Simulation summary

TaCu3 (space group #129) | r2SCAN, quasi-harmonic to first order, at constant pressure, with the electrons' part, if any | heat capacity at constant pressure at 300 K by r2SCAN 98.0 J/(mol K)
SrIrPdGaSn (space group #129) | r2SCAN | energy above hull 75 meV/atom | cohesive energy 4.46 eV/atom | states at Fermi level 0.49 per eV per atom | unenhanced Sommerfeld coefficient 5.80 mJ/(mol K²) | density 9.06 g/cm³ | formation energy with spin-orbit coupling -0.623 eV/atom
Sr7Hf(BO3)6 (space group #148) | r2SCAN | vibrational entropy (50 K) 58 J/(mol K) | vibrational entropy (100 K) 198 J/(mol K) | vibrational entropy (200 K) 454 J/(mol K) | vibrational entropy (298 K) 653 J/(mol K) | vibrational entropy (600 K) 1091 J/(mol K) | vibrational entropy (1000 K) 1462 J/(mol K)
CuAg5 (space group P4/mmm) | r2SCAN | energy above hull 44 meV/atom | cohesive energy 3.00 eV/atom | states at Fermi level 0.26 per eV per atom | unenhanced Sommerfeld coefficient 3.72 mJ/(mol K²) | density 10.22 g/cm³
BaWF8 (space group P4/nmm) | PET-MAD, harmonic, on a structure that the potential relaxed and DFT didn't | ratio of the lowest phonon gap's upper edge to its lower (1 if there is no gap) by a learned potential 1.46 | zero-point energy by a learned potential 56.3 meV per atom | vibrational entropy at 298 K by a learned potential 252 J/(mol K)
Sc3Rh (space group Pnma) | r2SCAN | energy above hull 9 meV/atom | cohesive energy 4.94 eV/atom | states at Fermi level 0.81 per eV per atom | unenhanced Sommerfeld coefficient 7.60 mJ/(mol K²) | density 4.63 g/cm³
NbVW2 (space group #71) | r2SCAN | energy above hull 45 meV/atom | cohesive energy 6.80 eV/atom | states at Fermi level 0.79 per eV per atom | unenhanced Sommerfeld coefficient 7.40 mJ/(mol K²) | density 13.53 g/cm³ | formation energy with spin-orbit coupling -0.027 eV/atom
Cu5Si3 (space group #11) | PET-MAD, harmonic, at constant volume, on a structure that the potential relaxed and DFT didn't | harmonic heat capacity at 298 K by a learned potential 180.8 J/(mol K)
zinc nitride fluoride (Zn2NF) (space group #33) | r2SCAN | isochoric heat capacity (50 K) 25.2 J/(mol K) | isochoric heat capacity (100 K) 48.4 J/(mol K) | isochoric heat capacity (200 K) 70.0 J/(mol K) | isochoric heat capacity (298 K) 81.2 J/(mol K) | isochoric heat capacity (600 K) 93.6 J/(mol K) | isochoric heat capacity (1000 K) 97.6 J/(mol K)
Heusler TiNi2In | PBEsol | lowest optical phonon at the zone centre (negative if imaginary) 117.5 cm⁻¹ | mean linear thermal expansion coefficient at 300 K 12.73 10⁻⁶/K | mean Grüneisen parameter at 300 K 2.174 | heat capacity at constant pressure at 300 K 99.00 J/(mol K) | entropy at 298.15 K 138.96 J/(mol K)
trigermanium tetranitride (Ge3N4) (space group #220) | r2SCAN, quasi-harmonic to first order, at constant pressure, with the electrons' part, if any | heat capacity at constant pressure at 300 K by r2SCAN 114.8 J/(mol K)
Ta3C (space group R-3m) | r2SCAN | energy above hull 98 meV/atom | cohesive energy 8.30 eV/atom | states at Fermi level 0.44 per eV per atom | unenhanced Sommerfeld coefficient 4.20 mJ/(mol K²) | density 15.3 g/cm³ | formation energy with spin-orbit coupling -0.443 eV/atom